compound & space group & system & method & remark & work function [eV] \\
\hline
hexagonal lanthanum magnesium antimonide (La$_{3}$MgSb$_{5}$) & P6$_{3}$/mcm & (11-22) facet & r2SCAN meta-GGA & - & 3.9 \\
Heusler Co$_{2}$SnTi & Fm-3m & (100) facet, top layer TiSn, then 2 Co & r2SCAN meta-GGA & - & 3.9 \\
WSnS2Se2 & - & sheet & r2SCAN meta-GGA & doubtful & 5.8 \\
Zr6FeAl2 & P-62m & (0001) surface, ending in Zr3Fe over Zr3Al2 & r2SCAN meta-GGA & - & 3.2 \\
trigonal SrMgAu$_{2}$Ga$_{2}$ intermetallic & P-3m1 & (10-11) facet, top layer Mg, then Au & r2SCAN meta-GGA & - & 3.6 \\
alpha-Ta5Si3 & I4/mcm & (100) surface, ending in Ta over Si & r2SCAN meta-GGA & - & 4.5 \\
MnP-type FeP & Pnma & (001) facet, top layer P, then Fe & r2SCAN meta-GGA & - & 5.2 \\
cubic LiMgAuSn intermetallic & F-43m & (111) facet, top layer half a plane of Li, then Mg & r2SCAN meta-GGA & - & 3.4 \\
monoclinic Rh$_{5}$Bi$_{8}$ intermetallic & C2/m & (103) facet & r2SCAN+rVV10 & - & 4.1 \\
orthorhombic yttrium iron silicide (YFe$_{4}$Si$_{2}$) & Pnnm & (211) facet & r2SCAN meta-GGA & - & 4.0 \\
orthorhombic strontium niobium oxide (Sr$_{3}$Nb$_{2}$O$_{7}$) & Cmcm & (100) facet & r2SCAN meta-GGA & - & 1.9 \\